Computed values

Task: estimate the PET-OMat-S (machine-learned potential) result for Y$_{2}$ZnCo$_{3}$ (R$\bar{3}$m, No. 166).
Answer: unit-cell volume (hexagonal axes) 287.9 Å³ and number of formula units Z 3

Q: What does SevenNet-l3i5 (machine-learned potential) give for Sn$_{2}$GaTaO$_{6}$ (P4/mmm, No. 123)?
A: The cell volume is 128.2 Å³ and the number of atoms in the cell is 10.